Crystal, Space group, System, Method, Result
Be2RbPH2, "Cmcm, No. 63", 300 K, r²SCAN, a-axis lattice thermal conductivity of a single 100 nm grain 1.1 W/(m K); lattice thermal conductivity κ_L of an individual 100 nm crystallite along the b axis 1.1 W/(m K); lattice thermal conductivity along the c axis within a single 100 nm grain 10 W/(m K)
Ta5GaSi2, I4/mcm, -, r²SCAN, imaginary part of the interband dielectric function at 0.5 eV 68; imaginary part of the interband dielectric function at 0.75 eV 50; imaginary part of the interband dielectric function at 1 eV 40; imaginary part of the interband dielectric function at 1.25 eV 34; imaginary part of the interband dielectric function at 1.5 eV 28; imaginary part of the interband dielectric function at 2 eV 21
Ni2Pt6Ge, C2/m, -, r²SCAN, m(Ni) 0.97 μB
Ni4Y3As4, "Immm, No. 71", -, PBEsol, ΔE_f -1.00 eV per atom